Computed values

Crystal  Space group  System  experiment  Theory  Remark  Result
Ru(NH3)2(NO)Cl3  P21/c  -  -  r²SCAN+rVV10  -  volume 13 Å³ per atom
double perovskite Sr2CaTeO6  -  negative charge carriers (e⁻)  -  r²SCAN + spin-orbit coupling  -  highest power factor over relaxation time (with a coefficient of at least 100 microvolt per K, 300 K) 2.9 ×10¹⁰ W/(m K² s); highest power factor over relaxation time (with a coefficient of at least 100 microvolt per K, 600 K) 8.1 ×10¹⁰ W/(m K² s)
Ba2OSe  Pnma  -  -  r²SCAN+rVV10  -  highest phonon frequency 414 cm-1; highest longitudinal phonon frequency at gamma 414 cm-1; mean phonon frequency 140 cm-1; Debye temperature of the mean phonon frequency 268 K; widest phonon gap 0 cm-1; zero point energy 26.0 meV/atom
Na4P2S6  C2/m, No. 12  -  -  r2SCAN  -  electron Frohlich coupling 2.02; electron polaron binding 68 meV; electron polaron mass 0.98 m_e; hole Frohlich coupling 3.61; hole polaron binding 125 meV; mean longitudinal polar phonon 33 meV
Ta2Nb10InSn3  Pmmm, No. 47  -  -  r2SCAN  -  quadrupole coupling size (In) 14.9 MHz; highest NQR line (In) 2.48 MHz
Sn2Ge3SiN8  R3m  +1.5% uniaxial strain along [0001]  -  r2SCAN  -  mean transverse strain -0.254 %
CaIn6Te10  C2  -  -  r²SCAN+rVV10  -  hole mass (at 22° from [101]) 0.42 m_e; hole mass (along [10−1]) 2.4 m_e; hole mass (along b) 2.8 m_e
NiAuO2  R-3m, No. 166  -  -  r²SCAN+U  -  quadrupole coupling size (O) 3.83 MHz; highest NQR line (O) 1.15 MHz
VRh3Pt12  P4/mmm, No. 123  -  -  r2SCAN  -  sizes of spin moments (with spin-orbit coupling, V) 1.44 μB; sizes of spin moments (with spin-orbit coupling, Rh) 0.29 μB; sizes of spin moments (with spin-orbit coupling, Pt) 0.13 μB; net spin moment (with spin-orbit coupling) 0.77 μB per formula unit
Sr6YFe(BO3)6  R-3, No. 148  -  -  r²SCAN+U  -  electrons per atom (filled shells, Y 4d) 1.1; band centre from the valence band top (filled shells, Y 4d) -3.25 eV; electrons per atom (filled shells, Fe 3d) 5.6; band centre from the valence band top (filled shells, Fe 3d) -5.81 eV; electrons per atom (filled shells, B 2p) 1.0; band centre from the valence band top (filled shells, B 2p) -4.17 eV
Na2YScO4  P2/m, No. 10  -  -  r2SCAN  -  energy above hull 30 meV/atom; cohesive energy 5.76 eV/atom; density 3.98 g/cm³
Fr2NaCeBr6  Fm-3m, No. 225  -  -  r²SCAN+U  -  electron density of states mass 17 m_e; effective density of conduction states at 300 K 1.8e+21 per cm³; distance to the next conduction band of its spin 0.00 eV; distance to the conduction bottom of the other spin 0.88 eV; hole density of states mass 21 m_e; effective density of valence states at 300 K 2.5e+21 per cm³
Sr2NiPt3Ga4  P-4m2, No. 115  -  -  r2SCAN  -  electrons per atom (filled shells, Ni 3d) 9.0; band centre from the Fermi level (filled shells, Ni 3d) -1.64 eV; electrons per atom (filled shells, Pt 5d) 9.1; band centre from the Fermi level (filled shells, Pt 5d) -3.61 eV; electrons per atom (filled shells, Ga 4s) 1.3; band centre from the Fermi level (filled shells, Ga 4s) -6.68 eV
LiAu3ZrTe4  P-43m, No. 215  -  -  r²SCAN+rVV10  -  electrons per atom (filled shells, Au 5d) 9.7; band centre from the valence band top (filled shells, Au 5d) -4.09 eV; electrons per atom (filled shells, Zr 4d) 3.1; band centre from the valence band top (filled shells, Zr 4d) -2.61 eV; electrons per atom (filled shells, Te 5s) 1.8; band centre from the valence band top (filled shells, Te 5s) -11.65 eV
Ag2Bi2O2SSe  P4mm, No. 99  -  -  HISS  -  calculated smallest direct gap 1.924 eV
chalcopyrite ZnSnN2  -  -  -  r²SCAN + spin-orbit coupling  The undoped crystal's own electrons and holes change the coefficient by 10 μV/K or more up to 10¹⁹ per cm³ at 600 K and up to 10²⁰ at 900 K, and the second set's often at heavier doping and lower temperature too. Those values, of which some even have their sign reversed, hang on the gap, and on giving electrons and holes the same relaxation time. r2SCAN usually makes a gap too narrow. HSE06 gives these bands a gap of 1.18 eV  undoped Seebeck coefficient with scattering by density of states (300 K) -549 μV/K; undoped Seebeck coefficient with scattering by density of states (600 K) -231 μV/K; undoped Seebeck coefficient with scattering by density of states (900 K) -140 μV/K
ZnBeS2  P3m1, No. 156  at 300 K  -  r2SCAN  -  lattice thermal conductivity 27 W/(m K); isotopically pure lattice thermal conductivity 29 W/(m K); lattice thermal conductivity in 100 nm grains 12 W/(m K); lattice thermal diffusivity 13 mm²/s; isochoric heat capacity 2.02 MJ/(m³ K); heat capacity weighted anharmonic linewidth percent of frequency 0.76
Y2Cu2MgS5  C2/m, No. 12  -  -  r²SCAN+rVV10  -  calculated least direct gap 1.28 eV
Ruddlesden-Popper Sr2TiO4  -  -  linear thermal expansion coefficient = 12.7 10⁻⁶/K (K2NiF4 type, along c, 298 to 1273 K)  r2SCAN  -  mean linear thermal expansion (100 K) 6.3 ppm/K; mean linear thermal expansion (200 K) 9.6 ppm/K; mean linear thermal expansion (300 K) 11.1 ppm/K; mean linear thermal expansion (400 K) 11.8 ppm/K; mean linear thermal expansion (500 K) 12.1 ppm/K; mean linear thermal expansion (700 K) 12.5 ppm/K
SnSO4  P21/m, No. 11  -  -  r²SCAN+rVV10  -  net moment 0.0 μB per atom
BaAg2GeTeSe3  P1, No. 1  -  -  r²SCAN+rVV10  -  elastic constant (C45) 1.2 GPa; elastic constant (C46) 1.2 GPa; elastic constant (C56) -4.5 GPa
PtCu3  R-3m, No. 166  on the lattice of PtNi3  unstrained PtCu3 (disordered fcc (A1), Fm-3m): band gap = 0 eV (metallic, no gap)  HSE06  -  calculated band gap 0.0 eV
SrHgAs2O7  P-1, No. 2  -  -  r2SCAN  -  calculated band gap 2.1 eV
PtS4F  P-1, No. 2  -  -  r²SCAN+rVV10  -  energy of formation -0.5 eV per atom